Computed values

DFT-PBEsol run on YNbSi [P4/nmm] (remark: the magnetic order is undecided) finished: total magnetic moment per formula unit = 0.5 μB
HISS run on tetragonal Al₂TiInSb₄ [No. 82] (remark: another spin order may be lower) finished: total magnetic moment per formula unit = 1.00 μB
DFT-PBE run on monoclinic Fe₂CaGe₂ [No. 12] finished: total magnetic moment per formula unit = 0.00 μB
DFT-PBEsol run on hexagonal PdNi₃ [No. 194] finished: total magnetic moment per formula unit = 2.35 μB
PBE+U run on monoclinic V₃CoLiO₈ [No. 12] (remark: another spin order may be lower) finished: total magnetic moment per formula unit = 5.00 μB
DFT-r2SCAN run on Ga2Al3 [P4/mmm] finished: total magnetic moment per formula unit = 0.00 μB
DFT-r2SCAN run on Li2AgSn [Fm-3m] finished: total magnetic moment per formula unit = 0.00 μB
DFT-r2SCAN run on monoclinic TiNpLi₂S₄ [No. 10] finished: total magnetic moment per formula unit = 0.00 μB
r²SCAN+U run on tetragonal NiSr₄O₅ [No. 83] finished: total magnetic moment per formula unit = 0.00 μB
DFT-r2SCAN run on orthorhombic Zr₂Sc₆KN₉ [No. 65] finished: total magnetic moment per formula unit = 0.00 μB
SCAN run on trigonal Co₃Fe₂Ge [No. 164] finished: total magnetic moment per formula unit = 10.93 μB
r²SCAN+U+rVV10 run on monoclinic FeRhO₆S [No. 14] (remark: the magnetic order is undecided) finished: total magnetic moment per formula unit = 0.50 μB
DFT-r2SCAN run on monoclinic WTi₃N₆ [No. 6] finished: total magnetic moment per formula unit = 0.00 μB
DFT-PBEsol run on ScCoH2 [Pmmm] finished: total magnetic moment per formula unit = 0.23 μB
r²SCAN+rVV10 run on tetragonal Sn₅In₃Li₃ [No. 111] finished: total magnetic moment per formula unit = 0.00 μB
DFT-PBE run on orthorhombic CoW₅ [No. 65] (remark: another spin order may be lower) finished: total magnetic moment per formula unit = 1.69 μB